C13H13ClN2O (No. 2)
functional: r2SCAN+rVV10
ΔEf: -0.21 eV per atom